CrRu2Rh6 (C2/m) by MACE-MPA-0 (machine-learned potential) -> ΔHf -0.02 eV per atom
RbMn(CO3)2 (P-1) by HSE06 -> calculated direct band gap 3.07 eV